At the DFT (r2SCAN) level, Sr2PtZn2 in C2/m shows an elastic constant (C11) of 56.1 GPa, an elastic constant (C12) of 33.5 GPa, an elastic constant (C13) of 23.7 GPa, an elastic constant (C22) of 65.4 GPa, an elastic constant (C23) of 38.5 GPa and an elastic constant (C33) of 61.4 GPa.
According to DFT (r2SCAN), LaAg2Au2 in I4/mmm has an elastic constant (C11) of 102 GPa, an elastic constant (C12) of 88.1 GPa, an elastic constant (C13) of 76.5 GPa, an elastic constant (C33) of 133 GPa, an elastic constant (C44) of 28.4 GPa and an elastic constant (C66) of 38.4 GPa.
At the DFT (r2SCAN) level, Sr2Cu2Sn in Immm shows an elastic constant (C44) of 22.5 GPa, an elastic constant (C55) of 25.8 GPa and an elastic constant (C66) of 37.4 GPa.
At the r2SCAN+rVV10 and r2SCAN level, wurtzite magnesium telluride in P6$_3$mc shows an elastic constant (C11) of 56.8 GPa, an elastic constant (C12) of 32.1 GPa, an elastic constant (C13) of 26.7 GPa, an elastic constant (C33) of 62.6 GPa and an elastic constant (C44) of 11.0 GPa.
At the r2SCAN+rVV10 level, C$_4$H$_{12}$Si in Pnma shows an elastic constant (C44) of 4.5 GPa, an elastic constant (C55) of 3.4 GPa and an elastic constant (C66) of 4.4 GPa.
At the DFT (r2SCAN) level, YZr$_4$Rh$_5$ in P4/mmm shows an elastic constant (C11) of 182 GPa, an elastic constant (C12) of 141 GPa, an elastic constant (C13) of 116 GPa, an elastic constant (C33) of 228 GPa, an elastic constant (C44) of 36.0 GPa and an elastic constant (C66) of 41.9 GPa.
At the r2SCAN+U level, SnVSbO$_6$ in P4$_2$nm shows an elastic constant (C11) of 276 GPa, an elastic constant (C12) of 183 GPa, an elastic constant (C13) of 151 GPa, an elastic constant (C33) of 444 GPa, an elastic constant (C44) of 89.3 GPa and an elastic constant (C66) of 214 GPa.
At the DFT (r2SCAN) level, Sr4PtN in C2/c shows an elastic constant (C11) of 66.2 GPa, an elastic constant (C12) of 18.9 GPa, an elastic constant (C13) of 36.1 GPa, an elastic constant (C22) of 50.2 GPa, an elastic constant (C23) of 15.6 GPa and an elastic constant (C33) of 62.0 GPa.